Calculated properties

Compound  Space group  System  Functional  Remark  Result
C-type Sc<sub>2</sub>O<sub>3</sub>  -  fluorine replacing oxygen neighboring nitrogen replacing oxygen  r²SCAN  -  (3+/2+) thermodynamic transition level above the valence band edge 0.85 eV; (2+/+) thermodynamic transition level above the valence band edge 0.77 eV; (+/0) thermodynamic transition level above the valence band edge 1.22 eV; (0/-) thermodynamic transition level above the valence band edge 4.70 eV; (-/2-) thermodynamic transition level above the valence band edge 4.81 eV
WMoS4  Pc  -  rev-vdW-DF2  -  density 6.30 g/cc; energy relative to competing phases -2 meV/atom
Y2CF2  P-3m1  -  r²SCAN  -  elastic modulus c<sub>11</sub> 229 GPa; elastic modulus c<sub>12</sub> 77.3 GPa; elastic modulus c<sub>13</sub> 82.5 GPa; elastic modulus c<sub>33</sub> 181 GPa; elastic modulus c<sub>44</sub> 86.8 GPa; elastic modulus c<sub>14</sub> 10.3 GPa
Ti<sub>2</sub>TaSiC<sub>4</sub>  P3m1  -  PET-OMat-S (machine-learned potential)  -  wavenumber of the lowest-lying optical phonon at the Brillouin zone centre (negative if imaginary) 93.60 cm⁻¹
LiAu14Zn10In3  P1  -  r²SCAN  -  bulk modulus 113 GPa
Tl2WO4  P-3m1  -  HSE  -  computed smallest direct gap 4.41 eV; computed band gap with SOC 4.00 eV; computed E<sub>g</sub>^dir (with SOC) 4.22 eV
Ga<sub>2</sub>Pd<sub>3</sub>  I4/mmm  -  r²SCAN  -  width of the energy range where the principal components of Re ε differ in sign 0.00 eV; mean interband ε″ (800–2500 nm) 14
Sn<sub>3</sub>ZnSr<sub>3</sub>  Imm2  -  r²SCAN  -  density 5.00 g/cc; energy relative to competing phases 34 meV/atom; E<sub>coh</sub> 3.04 eV/atom; total DOS at the Fermi energy 0.28 per eV per atom
LaAu5Ge2  Immm  -  r²SCAN  -  unscreened Drude plasma energy 4.56 eV; smallest principal Drude plasma energy ħω_p 4.37 eV; lowest-energy plasmon 11.10 eV; localised surface plasmon Q factor (−ε<sub>1</sub>/ε<sub>2</sub>) for 633 nm light 0.13; solar absorptivity of the opaque material 42 %; fraction of daylight transmitted by a 10-nm-thick film 27 %
AuCs<sub>3</sub>F<sub>6</sub>  P4/mnc  -  r2SCAN shifted to the HSE06 gap  -  n(0) 1.56; ε<sub>inf</sub> 2.44; refractive index n (λ = 589 nm) 1.58; zero-frequency electronic birefringence Δn(0) 0.083; birefringence Δn at 589 nm 0.091; Abbe number (ν<sub>d</sub>) 53
TiCuO<sub>3</sub>  P-1  -  r2SCAN+U  -  density 5.01 g/cc; energy relative to competing phases 55 meV/atom
RuY<sub>3</sub>Se  P2<sub>1</sub>/m  -  r2SCAN+rVV10  -  average volume per atom 26.0 Å3/atom
Cu<sub>3</sub>Ti<sub>5</sub>  P4/mmm  -  GGA-PBEsol  -  wavenumber of the lowest-lying optical phonon at the Brillouin zone centre (negative if imaginary) 84.70 cm⁻¹; phonon-induced electrical resistivity parallel to the basal plane at 300 K 35.50 micro-ohm cm; phonon-limited electrical resistivity ρ<sub>c</sub> at 300 K 42.95 micro-ohm cm; total EPC strength λ 0.473; mean free path l<sub>e</sub> of conduction electrons at 300 K 4.918 nm
Cr<sub>2</sub>Tl<sub>2</sub>AsS<sub>6</sub>  C2/m  -  r²SCAN  -  zz component of the Tl electric-field-gradient tensor in its principal axis system -11.2 ×10²¹ V/m²; thallium electric field gradient (EFG) asymmetry parameter 0.02; zz component of the Cr electric-field-gradient tensor in its principal axis system 1.06 ×10²¹ V/m²; chromium electric field gradient (EFG) asymmetry parameter 0.03; absolute value of eQV_zz/h at the chromium nucleus 3.83 MHz; highest nuclear quadrupole resonance frequency of chromium 1.92 MHz
FeAg<sub>2</sub>GeS<sub>4</sub>  I-42m  -  r²SCAN  -  elastic modulus c<sub>11</sub> 78.8 GPa; elastic modulus c<sub>12</sub> 58.2 GPa; elastic modulus c<sub>13</sub> 55.5 GPa; elastic modulus c<sub>33</sub> 92.1 GPa; elastic modulus c<sub>44</sub> 22.7 GPa; elastic modulus c<sub>66</sub> 34.5 GPa
K<sub>2</sub>TeSe<sub>3</sub>  P2<sub>1</sub>/c  -  r2SCAN+rVV10  -  bulk modulus 13 GPa
LaAc2P3  Immm  -  r2SCAN+rVV10  -  enthalpy of formation -1.76 eV/atom
La3Cu4Ge2  C2/m  -  r²SCAN  -  elastic modulus c<sub>46</sub> -5.2 GPa
Cd4Se3S  Pmn21  -  HSEsol  -  average volume per atom 27.1 Å3/atom
EuCm<sub>3</sub>(PO<sub>4</sub>)<sub>4</sub>  Cm  -  r²SCAN  -  N<sub>V</sub> (300 K) 1.3e+21 cm^-3; energy separation to the next valence band of the same spin 0.00 eV; depth of the opposite-spin valence-band top below the VBM 0.09 eV
Nb11W5  Pm-3m  -  r²SCAN  -  average volume per atom 17.2 Å3/atom
Nb<sub>3</sub>SeBr<sub>7</sub>  P3m1  T = 300 K  r2SCAN+rVV10  -  median velocity of phonons carrying heat along the worst-conducting direction 1.2 km/s; median lifetime of heat-carrying phonons along the direction of lowest thermal conductivity 28 ps
rutile-type PdF<sub>2</sub>  -  -  r2SCAN and HSE06  -  frequency ω of the strongest infrared-active mode 402 cm⁻¹; integrated molar absorption coefficient of the strongest IR band 398 km/mol; summed IR intensity ΣI_IR 702 km/mol; highest LO frequency of the IR-active modes 486 cm⁻¹
ReNa<sub>2</sub>Br<sub>6</sub>  R-3  -  r2SCAN+rVV10  -  modulus of rigidity (G) 8.7 GPa; E-modulus 22.0 GPa; Poisson's ratio (μ) 0.26; density 4.63 g/cc; bulk modulus B 14.4 GPa; universal anisotropy index A^U 0.68
BiMg2VO6  Pnma  -  DD-RSH-CAM with spin-orbit coupling  -  computed band-gap energy 5.59 eV
Gd<sub>2</sub>B<sub>3</sub>C<sub>2</sub>  Cmmm  -  HSE  -  computed band-gap energy 0.00 eV
BaCo2(AsO4)2  R-3  neutral As vacancy, As-rich  r2SCAN+U  -  ΔM<sub>net</sub> 3 μB
Al<sub>2</sub>GaScN<sub>4</sub>  R3m  (0001) in-plane biaxial strain of +0.75%  PBEsol on HSE06 bands + SOC  -  mean mobility of electrons over crystal directions at 300 K 251.5 cm²/(V s); mean μ<sub>e</sub> in the strained plane at 300 K 262.0 cm²/(V s); 300 K electron mobility, perpendicular to the plane of strain 230.5 cm²/(V s); 300 K hole mobility μ<sub>p</sub>, avg. over crystal directions 23.26 cm²/(V s); 300 K average hole mobility in the plane of the applied strain 34.70 cm²/(V s); component of the hole mobility tensor normal to the strained plane at 300 K 0.372 cm²/(V s)
MoKRbS<sub>4</sub>  P2<sub>1</sub>/m  -  r2SCAN+rVV10  -  average volume per atom 28.4 Å3/atom
Sb<sub>3</sub>AlPAs<sub>3</sub>  R3m  -  TM  doubtful: it relaxed to a cell whose proportions differ from the given one's by over 8%  enthalpy of formation 0.11 eV/atom
Bi2S6O21  P-1  holes  r2SCAN + SOC  The holes are so heavy that they may hop rather than move in bands, which the calculation assumes  Seebeck coefficient S at T = 900 K and doping concentration 1e+18 cm⁻³ 844 uV/K; Seebeck coefficient S at T = 900 K and doping concentration 1e+19 cm⁻³ 646 uV/K; Seebeck coefficient S at T = 900 K and doping concentration 1e+20 cm⁻³ 447 uV/K; Seebeck coefficient S at T = 900 K and doping concentration 1e+21 cm⁻³ 251 uV/K
SrBa<sub>3</sub>Ge<sub>2</sub>O<sub>6</sub>  P-3m1  (10-10) in-plane biaxial strain of +1%  GGA-PBEsol  -  average volume per atom 18.4 Å3/atom